Simulation summary

At the DFT (r2SCAN) level, Al2InPdSc4 (R-3m) shows an interband ε2 (3 eV) of 13 and an interband ε2 (5 eV) of 9.1.